Compound; Symmetry; Theory; Result
C32H26CrN6S8; P-1; r2SCAN+rVV10; "E_hull 215 meV atom⁻¹; atomization energy per atom 5.00 eV per atom; D_calc 1.54 g cm⁻³"
RbTlY2S4; P-6m2; r2SCAN+rVV10; "E_hull 1 meV atom⁻¹; atomization energy per atom 4.98 eV per atom; D_calc 4.70 g cm⁻³; formation energy with SOC -1.938 eV per atom"
AgCuAlF6; C2/c; r2SCAN+U; "E_hull 43 meV atom⁻¹; D_calc 4.41 g cm⁻³"
Sc2RhPuO8; Cmmm, orthorhombic; r²SCAN; "E_hull 94 meV atom⁻¹; atomization energy per atom 5.94 eV per atom; D_calc 6.42 g cm⁻³"
LiBaIrF6; P312, trigonal; r²SCAN; "E_hull 72 meV atom⁻¹; atomization energy per atom 4.58 eV per atom; D_calc 5.37 g cm⁻³; formation energy with SOC -2.814 eV per atom"
RbPuBr5; C2/c, monoclinic; r2SCAN+rVV10; "E_hull 52 meV atom⁻¹; atomization energy per atom 3.40 eV per atom; D_calc 4.91 g cm⁻³; formation energy with SOC -1.703 eV per atom"
Ag2MnSnTe4; Pmn2_1, orthorhombic; r2SCAN+rVV10; "E_hull 42 meV atom⁻¹; atomization energy per atom 3.14 eV per atom; D_calc 5.78 g cm⁻³; formation energy with SOC -0.219 eV per atom"
RbBiBeS3; P2_1/m, monoclinic; r2SCAN+rVV10; "E_hull 70 meV atom⁻¹; atomization energy per atom 3.71 eV per atom; D_calc 4.17 g cm⁻³; formation energy with SOC -0.909 eV per atom"
TlSr5I5; C2/m; r2SCAN+rVV10; "E_hull 1 meV atom⁻¹; atomization energy per atom 3.20 eV per atom; D_calc 4.50 g cm⁻³; formation energy with SOC -1.444 eV per atom"
AcFeTeO6; P-31c; r2SCAN+U; "E_hull 0.0 meV atom⁻¹; D_calc 6.56 g cm⁻³; formation energy with SOC -2.208 eV per atom"
K3CuO2; P4_12_12, tetragonal; r²SCAN; "E_hull 0.0 meV atom⁻¹; atomization energy per atom 3.21 eV per atom; D_calc 2.93 g cm⁻³"
HgTcF6; C2/m; r2SCAN+rVV10; "E_hull 0.0 meV atom⁻¹; atomization energy per atom 3.72 eV per atom; D_calc 6.31 g cm⁻³; formation energy with SOC -2.120 eV per atom"